{"formula": "NpTl₂NaBr₈", "sg": "P2/m", "xc": "r2SCAN+rVV10", "hull distance [meV per atom]": 101, "cohesive energy Ec [eV atom⁻¹]": 3.12, "electronic density of states at the Fermi level N(EF) [per eV per atom]": 0.50, "bare electronic specific heat coefficient γ [mJ/(mol K²)]": 14.3, "ρ [g/cm^3]": 5.16, "formation energy with SOC [eV atom⁻¹]": -1.202}
{"formula": "Mg7Pd2In2", "sg": "Immm", "xc": "r²SCAN", "hull distance [meV per atom]": 36, "cohesive energy Ec [eV atom⁻¹]": 2.60, "electronic density of states at the Fermi level N(EF) [per eV per atom]": 0.28, "bare electronic specific heat coefficient γ [mJ/(mol K²)]": 7.4, "ρ [g/cm^3]": 4.61}
{"formula": "Al₃AgMn₂", "sg": "P4/mmm", "xc": "r²SCAN", "hull distance [meV per atom]": 19, "cohesive energy Ec [eV atom⁻¹]": 3.58, "electronic density of states at the Fermi level N(EF) [per eV per atom]": 0.34, "bare electronic specific heat coefficient γ [mJ/(mol K²)]": 4.80, "ρ [g/cm^3]": 5.66}
{"formula": "SrZnGe", "sg": "P63/mmc", "xc": "r²SCAN", "hull distance [meV per atom]": 0.0, "cohesive energy Ec [eV atom⁻¹]": 3.01, "electronic density of states at the Fermi level N(EF) [per eV per atom]": 0.14, "bare electronic specific heat coefficient γ [mJ/(mol K²)]": 0.96, "ρ [g/cm^3]": 5.11}
{"formula": "SnVNbTi", "sg": "F4̄3m", "xc": "r²SCAN", "hull distance [meV per atom]": 42, "cohesive energy Ec [eV atom⁻¹]": 5.03, "electronic density of states at the Fermi level N(EF) [per eV per atom]": 0.08, "bare electronic specific heat coefficient γ [mJ/(mol K²)]": 0.72, "ρ [g/cm^3]": 7.44, "formation energy with SOC [eV atom⁻¹]": -0.263}
{"formula": "ZnFe₅Nb₄", "sg": "P4/mmm", "xc": "r²SCAN", "hull distance [meV per atom]": 133, "cohesive energy Ec [eV atom⁻¹]": 4.98, "electronic density of states at the Fermi level N(EF) [per eV per atom]": 0.54, "bare electronic specific heat coefficient γ [mJ/(mol K²)]": 12.8, "ρ [g/cm^3]": 8.40}
{"formula": "Sn₆Mg₅", "sg": "Immm", "xc": "r²SCAN", "hull distance [meV per atom]": 152, "cohesive energy Ec [eV atom⁻¹]": 2.58, "electronic density of states at the Fermi level N(EF) [per eV per atom]": 0.38, "bare electronic specific heat coefficient γ [mJ/(mol K²)]": 10.0, "ρ [g/cm^3]": 5.11, "formation energy with SOC [eV atom⁻¹]": -0.023}
{"formula": "Al₇Ga₁₂Mg", "sg": "R3̄", "xc": "r²SCAN", "hull distance [meV per atom]": 123, "cohesive energy Ec [eV atom⁻¹]": 2.95, "electronic density of states at the Fermi level N(EF) [per eV per atom]": 0.35, "bare electronic specific heat coefficient γ [mJ/(mol K²)]": 16.4, "ρ [g/cm^3]": 4.82}
{"formula": "Cr₆BC₃", "sg": "Amm2", "xc": "r²SCAN", "hull distance [meV per atom]": 41, "cohesive energy Ec [eV atom⁻¹]": 5.04, "electronic density of states at the Fermi level N(EF) [per eV per atom]": 0.51, "bare electronic specific heat coefficient γ [mJ/(mol K²)]": 12.1, "ρ [g/cm^3]": 6.46}
{"formula": "AlPt₄Sc₃", "sg": "P4/mmm", "xc": "r²SCAN", "hull distance [meV per atom]": 60, "cohesive energy Ec [eV atom⁻¹]": 6.03, "electronic density of states at the Fermi level N(EF) [per eV per atom]": 0.45, "bare electronic specific heat coefficient γ [mJ/(mol K²)]": 8.40, "ρ [g/cm^3]": 11.59, "formation energy with SOC [eV atom⁻¹]": -1.204}
{"formula": "MgScLa₂", "sg": "P4/mmm", "xc": "r²SCAN", "hull distance [meV per atom]": 68, "cohesive energy Ec [eV atom⁻¹]": 3.40, "electronic density of states at the Fermi level N(EF) [per eV per atom]": 1.15, "bare electronic specific heat coefficient γ [mJ/(mol K²)]": 10.88, "ρ [g/cm^3]": 4.64}
{"formula": "Co₅AgSe₈", "sg": "Cm", "xc": "r²SCAN", "hull distance [meV per atom]": 60, "cohesive energy Ec [eV atom⁻¹]": 3.59, "electronic density of states at the Fermi level N(EF) [per eV per atom]": 0.22, "bare electronic specific heat coefficient γ [mJ/(mol K²)]": 7.4, "ρ [g/cm^3]": 6.73}
{"formula": "Fe₃La₂Si₅", "sg": "Ibam", "xc": "r²SCAN", "hull distance [meV per atom]": 51, "cohesive energy Ec [eV atom⁻¹]": 4.99, "electronic density of states at the Fermi level N(EF) [per eV per atom]": 0.39, "bare electronic specific heat coefficient γ [mJ/(mol K²)]": 9.2, "ρ [g/cm^3]": 5.82}
{"formula": "Zn₄Ca₃Sr₃", "sg": "Amm2", "xc": "r²SCAN", "hull distance [meV per atom]": 39, "cohesive energy Ec [eV atom⁻¹]": 1.91, "electronic density of states at the Fermi level N(EF) [per eV per atom]": 0.89, "bare electronic specific heat coefficient γ [mJ/(mol K²)]": 20.9, "ρ [g/cm^3]": 3.34}
{"formula": "AgPd₅Se", "sg": "P4/mmm", "xc": "r²SCAN", "hull distance [meV per atom]": 2, "cohesive energy Ec [eV atom⁻¹]": 3.84, "electronic density of states at the Fermi level N(EF) [per eV per atom]": 0.38, "bare electronic specific heat coefficient γ [mJ/(mol K²)]": 6.30, "ρ [g/cm^3]": 10.53}
{"formula": "Ga₂Sr₄Ba", "sg": "Cmmm", "xc": "r²SCAN", "hull distance [meV per atom]": 98, "cohesive energy Ec [eV atom⁻¹]": 2.33, "electronic density of states at the Fermi level N(EF) [per eV per atom]": 0.71, "bare electronic specific heat coefficient γ [mJ/(mol K²)]": 11.69, "ρ [g/cm^3]": 3.54}